DFT results

## Eu3Lu2Sb3O14 (R-3m)
r2SCAN results
cell volume (hexagonal axes): 886.4 Å³
number of atoms in the cell: 66

## tetragonal Ta5Hf3 (P4/mmm, tetragonal)
PBEsol results
unit cell volume: 152.6 Å³
number of formula units Z: 1

## ScMn2Al5 (I4/mmm)
r2SCAN results
cell volume V (16 atoms): 247.5 Å³

## monoclinic Hg2InF5 (C2/m, monoclinic)
HSE06 results
conventional cell volume (16 atoms): 292.5 Å³